Computed values

Sc3In5 (space group Cmmm) by r²SCAN+SOC => unit cell volume (Z = 2) 359.8 Å³, volume per atom 22.49 Å³
Nb$_5$WCo$_4$ (space group P4/mmm, #123) by r2SCAN => cell volume V 146.1 Å³, number of atoms in the cell 10
LaNi (space group P6$_3$/mmc, #194) by PBEsol => cell volume V 88.45 Å³, number of atoms in the cell 4
Au$_4$Al$_5$ (space group P-1, #2) by PBEsol => conventional cell volume (9 atoms) 145.7 Å³